Calculated properties

the calcium scandium selenide CaScSe2 in R-3m was studied in r2SCAN, where its resistivity times mean free path along worst axis equals 25.8 ×10⁻¹⁶ Ω m².
the calcium gold arsenide Ca4Au3As in I4/mmm was studied in r2SCAN, where its resistivity times mean free path along worst axis equals 18.6 ×10⁻¹⁶ Ω m².
Within r2SCAN, BiScSbO6 in P-31c is found to have a resistivity times mean free path along worst axis of 43.2 ×10⁻¹⁶ Ω m².
the barium gallium germanide Ba4GaGe3 in Pmm2 was studied in r2SCAN, where its resistivity times mean free path along worst axis equals 358 ×10⁻¹⁶ Ω m² and its spin polarisation of current equals 3 %.
Within r2SCAN, ScCo2SiC in Cmcm is found to have a resistivity times mean free path along worst axis of 26.6 ×10⁻¹⁶ Ω m².
MgRuIn2 intermetallic in Cmcm was studied in r2SCAN, where its resistivity times mean free path along worst axis equals 53.0 ×10⁻¹⁶ Ω m².
Rh6GeB3 in P21/m was studied in r2SCAN, where its resistivity times mean free path along worst axis equals 29.0 ×10⁻¹⁶ Ω m².
Within r2SCAN, CoNi4Zn5 intermetallic in P4/mmm is found to have a resistivity times mean free path along worst axis of 12.2 ×10⁻¹⁶ Ω m² and a spin polarisation of current of 36 %.
MgNbRu2 in P4/mmm was studied in r2SCAN, where its resistivity times mean free path along worst axis equals 17.0 ×10⁻¹⁶ Ω m².
the lanthanum aluminum germanide La5Al2Ge2 in Cmce was studied in r2SCAN, where its resistivity times mean free path along worst axis equals 158 ×10⁻¹⁶ Ω m².
Within r2SCAN, Hf3GeN in Cmcm is found to have a resistivity times mean free path along worst axis of 32.1 ×10⁻¹⁶ Ω m².
MgAu2Ga3 in Immm was studied in r2SCAN, where its resistivity times mean free path along worst axis equals 24.8 ×10⁻¹⁶ Ω m².